{"formula": "Nb5Ga13", "sg": "Cmmm", "xc": "DFT-r2SCAN", "Bader partial charge averaged over Nb sites [e]": 0.75, "Bader partial charge averaged over Ga sites [e]": -0.29}
{"formula": "CaTiPt2", "sg": "P4/mmm", "xc": "DFT-r2SCAN", "Bader partial charge averaged over Ca sites [e]": 1.35, "Bader partial charge averaged over Ti sites [e]": 1.64, "Bader partial charge averaged over Pt sites [e]": -1.49}
{"formula": "ordered CoSn0.5Ge0.5", "sg": "P21/c", "xc": "DFT-r2SCAN", "Bader partial charge averaged over Co sites [e]": -0.24, "Bader partial charge averaged over Sn sites [e]": 0.41, "Bader partial charge averaged over Ge sites [e]": 0.06}
{"formula": "Ra2PtThO6", "sg": "Fm-3m", "xc": "DFT-r2SCAN", "Bader partial charge averaged over Ra sites [e]": 1.61, "Bader partial charge averaged over Pt sites [e]": 1.60, "Bader partial charge averaged over Th sites [e]": 2.63, "Bader partial charge averaged over O sites [e]": -1.24}